Calculated properties

We ran r2SCAN+rVV10 on a-Si0.65N0.35 (2.270 g/cc) (remark: a learned potential made the glass) and found that its P is -5.8 GPa.
When orthorhombic NbO2I in Pnma is calculated with r2SCAN+rVV10, the stiffness coefficient c44 is 35.4 GPa, the stiffness coefficient c55 is 13.5 GPa and the stiffness coefficient c66 is 17.2 GPa.
When tetragonal Mn4MoNb5 in P4/mmm is calculated with r2SCAN meta-GGA, the volume-normalized absorption cross section of a small nanosphere in water (400–700 nm) is 7.9 μm²/μm³ and the volume-normalized absorption cross section of a small nanosphere in water (700–1350 nm) is 2.6 μm²/μm³.
When rhombohedral Cd8Dy3 in R-3m is calculated with r2SCAN+rVV10, for the best-conducting or the mean polarisation (remark: above a zero of ε1 at 0.44 eV that is too damped to count), the lowest plasmon energy ħω_p (highest-conductivity or averaged polarization) is 9.95 eV.
When orthorhombic PtPd2Ni4 in Cmmm is calculated with r2SCAN meta-GGA, the mean Bader charge on nickel atoms is 0.18 e, the mean Bader charge on palladium atoms is -0.16 e and the mean Bader charge on platinum atoms is -0.42 e.
We ran r2SCAN+rVV10 on the (101) facet of monoclinic Cd3Te2Se in Cc (Cd-terminated, with CdTe2Se beneath) and found that its mean E_surf is 0.40 J/m² and its azimuthally averaged mean surface stress (tensile > 0) is 0.3 N/m.
We ran HISS on tetragonal InNb2Hf2 in I4/mmm and found that its atomic volume is 20 Å3/atom.
We ran r2SCAN+rVV10 on a-Al2O3-ZrO2-HfO2 (36.1 mol% ZrO2 and 25 mol% HfO2, balance Al2O3) (remark: a learned potential made the glass) and found that its volumetric mass density is 5.18 g/cm^3.
We ran MACE-MPA-0 (machine-learned potential) on cubic BiBaS3 in Pm-3m and found that its polycrystalline longitudinal sound velocity is 3.828 km s⁻¹, its transverse wave speed cT in a polycrystalline solid is 1.854 km s⁻¹ and its θD from elastic constants is 200.9 K.
We ran PET-OMat-S (machine-learned potential) on VPdGa in P63/mmc (remark: not the ground state) and found that its formation enthalpy is -0.3 eV/atom.
When a neutral N monovacancy in hexagonal HfErN2 in P6_3/mmc (nitrogen-rich environment) is calculated with r2SCAN meta-GGA, the formation energy is 4.0 eV.
We ran PBEsol+DMFT on Mn3Co2PtNi2 in Fmm2 (-1.2% biaxial strain in the (001) plane) and found that its maximum dynamically screened moment of a d shell in the paramagnetic state is 3.132 Bohr magnetons and its maximum instantaneous local moment of a d shell is 3.391 Bohr magnetons.
When orthorhombic AlTlSiO4 in Pnma is calculated with r2SCAN meta-GGA, the stiffness coefficient c44 is 37.3 GPa, the stiffness coefficient c55 is 32.7 GPa and the stiffness coefficient c66 is 17.4 GPa.
We ran r2SCAN+rVV10 on triclinic PaRbH2Cl8 in P-1 and found that its convex hull distance ΔE_hull is 9 meV/atom, its atomisation energy per atom is 3.63 eV/atom, its crystal density is 3.22 g/cm^3 and its E_form (SOC) is -1.731 eV/atom.
We ran r2SCAN meta-GGA on orthorhombic RhSrAs2 in Imm2 and found that its principal component of the electric field gradient at the strontium site is -2.62 ×10²¹ V/m², its asymmetry parameter η of the Sr EFG tensor is 0.08, its magnitude of CQ(Sr) is 19.4 MHz, its maximum strontium nuclear quadrupole resonance (NQR) frequency is 3.22 MHz, its principal component of the electric field gradient at the rhodium site is 1.01 ×10²¹ V/m² and its asymmetry parameter η of the Rh EFG tensor is 0.01.
We ran HSE06 hybrid DFT on the (11-20) surface of SrAuAs in P63/mmc (4.5 Å film) and found that its surface ionization potential (IP) is 4.0 eV.